DFT results

PET-OMAD-S (machine-learned potential) run on CuAu-ordered GaP0.5As0.5 finished: entropy S at T = 298.15 K = 61.00 J/(mol K)
PET-OMAD-S (machine-learned potential) run on tetragonal HfSiS (P4/nmm) finished: entropy S at T = 298.15 K = 76.68 J/(mol K)
PET-OMAD-S (machine-learned potential) run on AlB2-type niobium diboride (NbB2) (P6/mmm) finished: entropy S at T = 298.15 K = 40.71 J/(mol K); vs experimental value: standard entropy 37.4 J/(mol K) (hexagonal, 298 K)
PET-OMAD-S (machine-learned potential) run on AlB2-type scandium diboride (ScB2) (P6/mmm), at 15 GPa finished: entropy S at T = 298.15 K = 30.21 J/(mol K)